DFT results

With PBEsol, we obtain for CaCuSbAs (No. 129) a density of 5.88 g/cm³ and a states at Fermi level of 0.49 per eV per atom.

Calculations on LiFe3O6 (R3) with r²SCAN yield a density of 4.77 g/cm³ and a cohesive energy of 4.86 eV/atom.

Calculations on LaGeSi (No. 63) with PBE yield a density of 5.46 g/cm³, an energy above competing phases of 141 meV/atom, a cohesive energy of 4.71 eV/atom and a states at Fermi level of 0.65 per eV per atom.

With r²SCAN+rVV10, we obtain for Sr3Sn4Te7 (No. 146) a density of 5.63 g/cm³, an energy above competing phases of 46 meV/atom and a cohesive energy of 3.65 eV/atom.

With r²SCAN, we obtain for Li7Cu4Si4 (P-4m2) a density of 3.63 g/cm³, a cohesive energy of 3.24 eV/atom and a states at Fermi level of 0.284 per eV per atom.

With r²SCAN, we obtain for Cs2Mo3O9(SeO3) (No. 173) a density of 4.70 g/cm³, an energy above competing phases of -33 meV/atom and a cohesive energy of 5.05 eV/atom.

Calculations on Rh3Al (No. 221) with r²SCAN yield a density of 10.19 g/cm³, an energy above competing phases of 108 meV/atom, a cohesive energy of 5.45 eV/atom and a states at Fermi level of 0.87 per eV per atom. In experiments on Rh3Al (phase not stated), the density is 10.089 g/cm³ (X-ray).

With r²SCAN, we obtain for monoclinic fergusonite LuNbO4 a density of 7.71 g/cm³ and an energy above competing phases of -106 meV/atom.

With r²SCAN, we obtain for TaPdIn (No. 216) a density of 11.23 g/cm³, an energy above competing phases of 278 meV/atom and a cohesive energy of 4.92 eV/atom.

Calculations on RbBi2F7 (No. 1) with r²SCAN+rVV10 yield a density of 6.21 g/cm³ and a cohesive energy of 3.94 eV/atom.

With r²SCAN, we obtain for Ta2WOs (P4/mmm) a density of 18.71 g/cm³, a cohesive energy of 8.35 eV/atom and a states at Fermi level of 0.278 per eV per atom.

With r²SCAN, we obtain for UZrTe8 (No. 124) a density of 6.51 g/cm³, an energy above competing phases of 64 meV/atom, a cohesive energy of 3.55 eV/atom and a states at Fermi level of 0.22 per eV per atom.

Calculations on matlockite-type CaIF with vdW-DF-cx yield a density of 4.36 g/cm³ and an energy above competing phases of -18 meV/atom.

With r²SCAN+rVV10, we obtain for Tl3InS4 (No. 164) a density of 7.34 g/cm³ and a cohesive energy of 3.27 eV/atom.

Calculations on AgBiP2Se6 (R-3) with r²SCAN+D4 yield a density of 5.46 g/cm³ and an energy above competing phases of -18 meV/atom.

With r²SCAN+rVV10, we obtain for KTa2O5 (No. 65) a density of 8.10 g/cm³, an energy above competing phases of 64 meV/atom, a cohesive energy of 6.90 eV/atom and a states at Fermi level of 0.17 per eV per atom.

With r²SCAN, we obtain for LiBaSb (No. 194) a density of 4.58 g/cm³, an energy above competing phases of -65 meV/atom and a cohesive energy of 3.20 eV/atom.

With r²SCAN+U, we obtain for KY2MnO5 (No. 71) a density of 4.82 g/cm³.

Calculations on Ti3RhPt2Ge3 (Imm2) with r²SCAN yield a density of 9.08 g/cm³, a cohesive energy of 5.59 eV/atom and a states at Fermi level of 0.839 per eV per atom.

Calculations on AgAlS2 (No. 156) with r²SCAN+rVV10 yield a density of 4.56 g/cm³, an energy above competing phases of 53 meV/atom and a cohesive energy of 4.11 eV/atom. When AgAlS2 (chalcopyrite, I-42d) is measured, the density is 3.94 g/cm³.

Calculations on CdZn4Se5 (I-4m2) with r²SCAN yield a density of 5.35 g/cm³, an energy above competing phases of 9 meV/atom and a cohesive energy of 2.78 eV/atom.

Calculations on SrPtSi (P-6m2) with r²SCAN yield a density of 7.37 g/cm³, an energy above competing phases of 130 meV/atom, a cohesive energy of 5.01 eV/atom and a states at Fermi level of 0.70 per eV per atom.

Calculations on In2S3 (R-3c) with r²SCAN+rVV10 yield a density of 4.91 g/cm³, an energy above competing phases of 9 meV/atom and a cohesive energy of 3.67 eV/atom. When In2S3 (I41/amd) is measured, the density is 4.63 g/cm³ and the cohesive energy is 3.45 eV per atom (heats of formation).

Calculations on zinc blende CdTe (ε_biax = -0.5% in the (110) plane) with PBEsol yield a density of 5.831 g/cm³, a mean distance to the nearest neighbour of 2.809 Å, a shortest distance from Cd to its first shell of neighbours of 2.809 Å, a longest distance from Cd to its first shell of neighbours of 2.812 Å and a strain normal to the (110) plane of 0.470 %. In the lab, unstrained CdTe (F-43m) shows a density of 5.849 g/cm³.